LDA run on AgSe4Sr2Y (space group P2/m) finished: theoretical lowest direct bandgap = 1.174 eV
r2SCAN run on Cu2InIr (space group P4/mmm) finished: mean atomic volume = 14.3 Å³/atom